1. Ca2 Pb1 Sn1 Te4 [I-4m2]: HSE06 hybrid DFT total spin moment 0.00 μB per formula unit
2. fluorite-type CrO2 [Fm-3m]: r2SCAN meta-GGA (remark: another spin order may be lower) total spin moment 2.00 μB per formula unit
3. Bi5 Ca1 Th4 [Immm]: r2SCAN meta-GGA total spin moment 0.00 μB per formula unit
4. Dy4 Ga2 O18 Sr9 [P-3c1]: HSE06 hybrid DFT (remark: 4f moments left out) total spin moment 0.00 μB per formula unit